Calculated properties

[r²SCAN] NbPd2Zr3 (P4/mmm): formation enthalpy = -0.39 eV atom⁻¹
[PBEsol] Ga3Zr2 (Fdd2): mean formation energy of a set of vacancies = 2.10 eV
[PBEsol] Mn8Ge (I4/mmm): bulk modulus K = 272 GPa
[r²SCAN] HfRu4Zn2Ge (P4/mmm) (remark: metallic, and in good metals electrons carry most of the heat): electronic thermal conductivity from the Wiedemann–Franz law at 300 K = 33 W/(m K), Pugh ratio (K/G) = 2.17, longitudinal sound velocity vL = 5.47 km s⁻¹, vt = 2.92 km s⁻¹, mean acoustic wave velocity = 3.26 km s⁻¹, Debye temperature θD = 401 K, minimum phonon thermal conductivity = 1.1 W/(m K)
[PBEsol] Au2InSn (R3m): lowest zone-center optical phonon frequency (negative if imaginary) = 65.17 cm⁻¹
[r2SCAN+U] La2MnO6Sr (P2_1/m): computed band gap = 1.37 eV
[LDA] carbonyl sulfide (R3m): atomic volume = 17.8 A^3/atom
[r²SCAN] IrMgRhY (F-43m): Re εr at 633 nm wavelength = -8.7, absorptive part ε2 of the complex permittivity for 633 nm light = 13
[r2SCAN+rVV10] C7H6S5 (P-1): Pugh ratio (K/G) = 1.91, longitudinal sound velocity vL = 3.32 km s⁻¹, vt = 1.84 km s⁻¹, mean acoustic wave velocity = 2.05 km s⁻¹, Debye temperature θD = 259 K, minimum phonon thermal conductivity = 0.70 W/(m K)
[PET-MAD-S 1.6 (machine-learned potential)] AgCuIn4Sb2Se4 (C222): atomic volume = 29.0 A^3/atom
[r2SCAN+rVV10] (213) AuRe3Se4 surface (P-1): surface formation energy = 0.57 J/m²
[r2SCAN+rVV10] C14H10N4O6S (P-1): mean Bader effective charge QB of C = 0.15 e, mean Bader effective charge QB of H = 0.11 e, mean Bader effective charge QB of O = -0.52 e, mean Bader effective charge QB of N = -0.09 e, mean Bader effective charge QB of S = 0.21 e